DFT results

Within DFT-r2SCAN, CdZnSeS in R3m is found to have a magnetic moment of 0.00 μB/formula unit.
Within r²SCAN+rVV10, CaSnTe$_2$ in R-3m is found to have a magnetic moment of 0.00 μB/formula unit.
Fe$_2$PtPd in Cmmm was studied in DFT-r2SCAN, where its magnetic moment equals 7.10 μB/formula unit.
Within BEEF-vdW, Cs2KMoBr6 in Fm-3m (remark: other calculations of this phase find no net moment) is found to have a magnetic moment of 3.0 μB/formula unit.
Within DFT-r2SCAN, Y2Hf2O5S2 in I4/mmm is found to have a magnetic moment of 0.00 μB/formula unit.
NaCu$_4$Te$_2$Se in R3m was studied in DFT-r2SCAN, where its magnetic moment equals 0.00 μB/formula unit.
Within HSE06+D3, magnesium gallium selenide in P-3m1 is found to have a magnetic moment of 0.00 μB/formula unit.
GdCo$_2$Ni$_2$B in Cmm2 was studied in DFT-r2SCAN (remark: the magnetic order is undecided), where its magnetic moment equals 4.97 μB/formula unit.
MgCoTe$_3$ in P4/mmm was studied in r²SCAN+rVV10, where its magnetic moment equals 1.56 μB/formula unit.
Within DFT-r2SCAN, Rh$_7$Co in Fm-3m (remark: not the ground state) is found to have a magnetic moment of 4.01 μB/formula unit.
Within r²SCAN+rVV10, CsSc16Te20 in C2/m (remark: the magnetic order is undecided) is found to have a magnetic moment of 0.00 μB/formula unit.
Within r²SCAN+rVV10, Bi2Sb2TeSe5 in Pm is found to have a magnetic moment of 0.00 μB/formula unit.